platinum silicide Pt2Si3 [#194], dilute Rh solute / r2SCAN / enthalpy of solution of Rh substituting for Pt -1.57 eV / Pt-site substitutional solution enthalpy of Rh at solute saturation 0.47 eV / Rh_Pt defect relaxation volume ΔV_rel -2.5 Å³ / binding energy between a vacancy and substitutional rhodium on the platinum site -0.19 eV